Computed values

crystal	symmetry	theory	result
hexagonal LuAl5	P6/mmm, #191	MACE-MPA-0 (machine-learned potential)	cell volume 113.5 Å³; number of atoms in the cell 6
orthorhombic Ge3Si6C	Imm2, #44	DFT (PBEsol)	cell volume 371.1 Å³; number of formula units Z 2
monoclinic CaWO4	P2/c, #13	DFT (PBEsol)	cell volume (12 atoms) 152.2 Å³
orthorhombic Ca3Co2O7	Cmc21, #36	r²SCANh	cell volume 513.6 Å³; number of formula units Z 4
orthorhombic TaRh3Co3Al	Amm2, #38	DFT (r2SCAN)	cell volume 205.2 Å³; number of formula units Z 2
monoclinic Fe8Co2Si	C2/m, #12	PET-OMat-S (machine-learned potential)	cell volume (Z = 2) 249.4 Å³
AgCuF6	P312	DFT (r2SCAN)	cell volume (Z = 1) 94.80 Å³
TiO2-II	-	rigid-ion Morse (force field)	cell volume 124.9 Å³; number of formula units Z 4